Calculated properties

Task: estimate the r2SCAN result for Zn2(BO3)(OH) (P21) (at 300 K).
Answer: median heat-carrier speed in the most thermally conductive direction 2.7 km s⁻¹

Q: What does r²SCAN+rVV10 give for triclinic AuSeO₄ (P1̄, triclinic) (T = 300 K)?
A: The median group speed of heat-conducting phonon modes is 1.7 km s⁻¹.

Q: What does r2SCAN give for orthorhombic NaAg₃O₂ (Ibam, orthorhombic) (T = 300 K)?
A: The median heat-carrier speed in the most thermally conductive direction is 1.2 km s⁻¹ and the median lifetime of phonons carrying heat along the best-conducting direction is 5.3 ps.

Q: What does r²SCAN+rVV10 give for monoclinic BaSnS₂ (P2₁/c, monoclinic) (T = 300 K)?
A: The median heat-carrier speed in the most thermally conductive direction is 1.3 km s⁻¹ and the median lifetime of phonons carrying heat along the best-conducting direction is 8.8 ps.

Q: What does r2SCAN give for tetragonal CaB₂C₂ (I4/mcm, tetragonal) (T = 300 K)?
A: The median heat-carrier speed in the most thermally conductive direction is 6.5 km s⁻¹ and the median lifetime of phonons carrying heat along the best-conducting direction is 5.3 ps.

Task: estimate the r2SCAN result for PbSb2O6-type CaSb2O6 (P-31m) (at 600 K).
Answer: median heat-carrier speed in the most thermally conductive direction 2.5 km s⁻¹ and median lifetime of phonons carrying heat along the best-conducting direction 5.9 ps

Q: What does r2SCAN give for CaBiSbO6 (P-31c) (at 300 K)?
A: The median speed of heat-carrying phonons along the lowest-κ direction is 1.5 km s⁻¹ and the κ-weighted median phonon lifetime for transport along the least conductive direction is 20 ps.

Task: estimate the r²SCAN+rVV10 result for trigonal InSiTe₃ (P3̄1m, trigonal) (T = 600 K).
Answer: median heat-carrier speed in the most thermally conductive direction 1.6 km s⁻¹ and median lifetime of phonons carrying heat along the best-conducting direction 7.6 ps

Task: estimate the r²SCAN+U result for tetragonal BaCo₄Sb₂O₁₂ (I4/m, tetragonal) (T = 300 K).
Answer: median speed of heat-carrying phonons along the lowest-κ direction 2.4 km s⁻¹ and κ-weighted median phonon lifetime for transport along the least conductive direction 21 ps

Task: estimate the r²SCAN+U result for layered LiCrO₂ (T = 300 K).
Answer: median heat-carrier speed in the most thermally conductive direction 4.0 km s⁻¹ and median lifetime of phonons carrying heat along the best-conducting direction 3.5 ps

Q: What does r²SCAN+rVV10 give for rhombohedral Mn₃PtS₈ (R3̄m, rhombohedral) (T = 600 K)?
A: The median speed of heat-carrying phonons along the lowest-κ direction is 1.6 km s⁻¹.

Task: estimate the r2SCAN result for monoclinic KVP₂S₇ (C2, monoclinic) (T = 300 K).
Answer: median speed of heat-carrying phonons along the lowest-κ direction 1.3 km s⁻¹ and κ-weighted median phonon lifetime for transport along the least conductive direction 2.7 ps

Task: estimate the r²SCAN+U+rVV10 result for rhombohedral CrBr₃ (T = 300 K).
Answer: median heat-carrier speed in the most thermally conductive direction 1.5 km s⁻¹ and median lifetime of phonons carrying heat along the best-conducting direction 13 ps

Q: What does r2SCAN give for monoclinic CaAsP (Pm, monoclinic) (T = 300 K)?
A: The median speed of heat-carrying phonons along the lowest-κ direction is 2.1 km s⁻¹ and the κ-weighted median phonon lifetime for transport along the least conductive direction is 15 ps.

Task: estimate the r²SCAN+rVV10 result for orthorhombic LaScSe₃ (Pnma, orthorhombic) (T = 300 K).
Answer: median heat-carrier speed in the most thermally conductive direction 1.3 km s⁻¹ and median lifetime of phonons carrying heat along the best-conducting direction 4.6 ps

Q: What does r²SCAN+rVV10 give for monoclinic MnTeSe₄ (C2/m, monoclinic) (T = 600 K)?
A: The median heat-carrier speed in the most thermally conductive direction is 1.6 km s⁻¹ and the median lifetime of phonons carrying heat along the best-conducting direction is 5.0 ps.